Simulation summary

Compound & Symmetry & Method & Result \\
\hline
monoclinic K$_{3}$NaAu$_{2}$As$_{2}$ & C2/m & r2SCAN+rVV10 & unit cell volume 451.5 Å³; number of formula units Z 2 \\
In5P4As & R3m & PBE+D3 & unit cell volume (hexagonal axes) 801.4 Å³; number of atoms in the cell 30 \\
tetragonal Mn$_{2}$ZnGa & P4/mmm & DFT (PBEsol) & unit cell volume (4 atoms) 50.93 Å³ \\
tetragonal Ba$_{2}$VO$_{4}$ & I4/mmm & HSE06 hybrid DFT & unit cell volume 210.6 Å³; number of formula units Z 2 \\